Simulation summary

| compound | symmetry | case | functional | remark | result |
|---|---|---|---|---|---|
| Na₄AgF₅ | Immm, orthorhombic | Na vacancy, Wyckoff 4i, at 0 0 0.4 in direct coordinates | r²SCAN with HSE06 band edges | further charges may be stable; Its formation energy is below zero at every Fermi level, so either the crystal takes up this defect in bulk, or a competing phase that would limit it isn't listed | (0/−) CTL above the VBM 1.82 eV; (0/−) CTL below the CBM 1.85 eV |
| Zn2SbPO6 | Cmcm | - | HSE | doubtful: it includes the strain energy of another functional's geometry | heat of formation -1.85 eV per atom |
| CoNiPt | P21/m | - | r²SCAN | - | magnetization 0.97 T; spin polarization at the Fermi level -70 % |
| Tl₃USn₂S₆ | C2/m, monoclinic | - | r²SCAN+rVV10 | - | magnetic moment per atom 0.00 μ_B/atom |